First-principles data

Compound  Symmetry  Method  Result
Y2Cu2Se  P-6m2  HSE06 hybrid DFT  volume of the conventional unit cell (5 atoms) 108.1 Å³
Sr3HfO5  P-1  r2SCAN meta-GGA  volume of the conventional unit cell (Z = 6) 856.4 Å³; volume per atom 15.86 Å³
Ge1 Si5  Pm, #6  GFN1-xTB (tight binding)  volume of the conventional unit cell 268.3 Å³; number of atoms in the cell 12; volume per atom 22.36 Å³
Ni1 Pd5 Sc6  Immm, #71  r2SCAN meta-GGA  volume of the conventional unit cell (Z = 2) 420.2 Å³
Br1 In2 S4 Sc1  C2/m, #12  r2SCAN meta-GGA  volume of the conventional unit cell 367.0 Å³; number of formula units Z 2
Ca1 Pb2 S4 Sr1  P2/m, #10  r2SCAN meta-GGA  volume of the conventional unit cell (8 atoms) 209.7 Å³
rocksalt europium(II) telluride  Fm-3m, #225  r2SCAN meta-GGA  volume of the conventional unit cell 280.6 Å³; number of formula units Z 4
TlBiO2(NO3)2  P2221  r²SCAN+rVV10  volume of the conventional unit cell (Z = 2) 283.9 Å³; volume per atom 11.83 Å³